Calculated properties

Fe3Ni3Zn2C2 in No. 69 by TM (remark: doubtful: it includes the strain energy of another functional's geometry) => mixing enthalpy with respect to Pm-3m Fe3ZnC and Pm-3m Ni3ZnC -1.389 meV atom⁻¹